Computed values

Hf2V3Cr (space group R-3m); DFT-r2SCAN; Hf-site Vzz -1.86 ×10²¹ V/m²; asymmetry parameter of the electric field gradient at Hf 0.00; Hf quadrupolar coupling constant CQ (absolute value) 151 MHz; highest Hf NQR frequency 32.4 MHz; V-site Vzz -1.34 ×10²¹ V/m²; asymmetry parameter of the electric field gradient at V 0.33
Ir2 Se4 Zn1 (space group Fd-3m); DFT-r2SCAN; Zn-site Vzz 0.00 ×10²¹ V/m²; Se-site Vzz 2.69 ×10²¹ V/m²; asymmetry parameter of the electric field gradient at Se 0.00
Cl1 Hf1 I5 Tl2 (space group I4mm); r2SCAN+rVV10; Cl-site Vzz 3.95 ×10²¹ V/m²; asymmetry parameter of the electric field gradient at Cl 0.00; Cl quadrupolar coupling constant CQ (absolute value) 7.80 MHz; highest Cl NQR frequency 3.90 MHz
Au1 Cu1 Pd2 (space group P4/mmm); DFT-r2SCAN; Pd-site Vzz -1.50 ×10²¹ V/m²; asymmetry parameter of the electric field gradient at Pd 0.00; Pd quadrupolar coupling constant CQ (absolute value) 24.0 MHz; highest Pd NQR frequency 7.19 MHz; Cu-site Vzz -0.98 ×10²¹ V/m²; asymmetry parameter of the electric field gradient at Cu 0.00